Computed values

* Ir (001)/Na₂O (111) (antifluorite type) interface: r2SCAN+rVV10 spacing 2.81 Å
* (101)-oriented FeSnF₄ surface (P1̄, triclinic), half a layer of Fe termination above F, from the bulk band edges: HSE06 surface electron affinity 2.13 eV
* defect chalcopyrite zinc gallium sulfide, sulfur-on-zinc antisite defect (S_Zn): r2SCAN with HSE06 band edges (remark: further charges may be stable) transition level above valence band (+3/+1) 0.20 eV, transition level below conduction band (+3/+1) 3.34 eV, transition level above valence band (+1/0) 0.85 eV, transition level below conduction band (+1/0) 2.69 eV, transition level above valence band (0/-1) 2.14 eV, transition level below conduction band (0/-1) 1.40 eV
* SrHfGeO₅ (C2/c, monoclinic): PBE0 formation energy -2.89 eV/atom
* ZrV₂B₄ (Immm, orthorhombic): r2SCAN quadrupole coupling size (V) 4.67 MHz, highest NQR line (V) 0.959 MHz
* TaTiC₂ (Pmmn, orthorhombic): r2SCAN density of states within about 0.2 eV of the Fermi level 0.267 states/eV per atom
* ZrGeTeSe₃ (Cmc2₁, orthorhombic): r2SCAN+rVV10 mean Bader charge (Zr) 1.83 e, mean Bader charge (Ge) 0.45 e, mean Bader charge (Te) -0.65 e, mean Bader charge (Se) -0.54 e
* Y4Ti3GeO14 (R-3m), F on O's site, site 18h at 0.14 0.86 0.69: r2SCAN with HSE06 band edges (remark: further charges may be stable) unpaired electrons (charge +1) 0.00, unpaired electrons (charge 0) 1